DFT results

Calculations on Sr2Bi2CuO6 (strontium bismuth copper oxide) (Cccm, orthorhombic) with r2SCAN+U+rVV10 yield a computed energy gap of 0.00 eV.

Calculations on CsRb2TcBr8 (cesium rubidium technetium bromide) (P2/m, monoclinic) with DFT-HSE06 yield a computed energy gap of 0.00 eV.

Calculations on AgAuF6 (silver gold fluoride) (R-3, rhombohedral) with DFT-HSE06 yield a computed energy gap of 1.38 eV.

With DFT-HSE06, we obtain for Ag2HfAs2O6 (C2/m) a computed energy gap of 3.04 eV.